Simulation summary

At the r²SCAN with spin–orbit coupling level, NdZnSbO in P4/nmm (remark: The undoped crystal's own electrons and holes change the coefficient by 10 μV/K or more up to 10¹⁸ per cm³ at 300 K, up to 10¹⁹ at 600 K and up to 10²⁰ at 900 K, and the second set's often at heavier doping and lower temperature too. Those values, of which some even have their sign reversed, hang on the gap, and on giving electrons and holes the same relaxation time. r2SCAN usually makes a gap too narrow. In the DFT code and without spin-orbit coupling, HSE06 gives these bands a gap of 0.83 eV) shows a thermopower of the undoped material at room temperature assuming DOS-proportional scattering of -275 uV/K, a thermopower of the undoped material at 600 K assuming DOS-proportional scattering of -206 uV/K and a thermopower of the undoped material at 900 K assuming DOS-proportional scattering of -165 uV/K. At the r²SCAN with spin–orbit coupling level, chalcopyrite-type ZnSiP<sub>2</sub> shows a thermopower of the undoped material at 900 K assuming DOS-proportional scattering of -350 uV/K. At the r²SCAN with spin–orbit coupling level, ordered Mg<sub>0.25</sub>Cd<sub>0.5</sub>Zn<sub>0.25</sub>Te in I-4, #82 shows a thermopower of the undoped material at 900 K assuming DOS-proportional scattering of -848 uV/K. According to r²SCAN with spin–orbit coupling, CaRh2Ge2 in I4/mmm (remark: The undoped crystal's own electrons and holes change the coefficient by 10 μV/K or more up to 10²¹ per cm³ at 300 K, up to 10²¹ at 600 K and up to 10²¹ at 900 K, and the second set's often at heavier doping and lower temperature too. Those values hang on the overlap, and on giving electrons and holes the same relaxation time. HSE06 gives these bands no gap) has a thermopower of the undoped material at room temperature assuming DOS-proportional scattering of 7 uV/K, a thermopower of the undoped material at 600 K assuming DOS-proportional scattering of 10 uV/K and a thermopower of the undoped material at 900 K assuming DOS-proportional scattering of 13 uV/K. According to HSE06 with spin–orbit coupling, GeTe<sub>2</sub> in I-42d, #122 has a thermopower of the undoped material at room temperature assuming DOS-proportional scattering of 398 uV/K, a thermopower of the undoped material at 600 K assuming DOS-proportional scattering of 95 uV/K and a thermopower of the undoped material at 900 K assuming DOS-proportional scattering of -6 uV/K. According to r²SCAN with spin–orbit coupling, Mg<sub>3</sub>PN in P4/mbm, #127 has a thermopower of the undoped material at 900 K assuming DOS-proportional scattering of -742 uV/K. At the r²SCAN with spin–orbit coupling level, RbCu<sub>3</sub>S<sub>2</sub> in C2/m, #12 (remark: The undoped crystal's own electrons and holes change the coefficient by 10 μV/K or more up to 10¹⁹ per cm³ at 900 K, and the second set's often at heavier doping and lower temperature too. Those values hang on the gap, and on giving electrons and holes the same relaxation time. r2SCAN usually makes a gap too narrow. HSE06 gives these bands a gap of 1.54 eV) shows a thermopower of the undoped material at 600 K assuming DOS-proportional scattering of -642 uV/K and a thermopower of the undoped material at 900 K assuming DOS-proportional scattering of -428 uV/K. At the r²SCAN with spin–orbit coupling level, Cu<sub>3</sub>PO<sub>4</sub> in I-42m, #121 (remark: The undoped crystal's own electrons and holes change the coefficient by 10 μV/K or more up to 10²¹ per cm³ at 300 K, up to 10²¹ at 600 K and up to 10²¹ at 900 K, and the second set's often at heavier doping and lower temperature too. Those values, of which some even have their sign reversed, hang on the overlap, and on giving electrons and holes the same relaxation time. r2SCAN can close a real gap. HSE06 gives these bands a gap of 1.26 eV) shows a thermopower of the undoped material at room temperature assuming DOS-proportional scattering of -100 uV/K, a thermopower of the undoped material at 600 K assuming DOS-proportional scattering of -70 uV/K and a thermopower of the undoped material at 900 K assuming DOS-proportional scattering of -64 uV/K.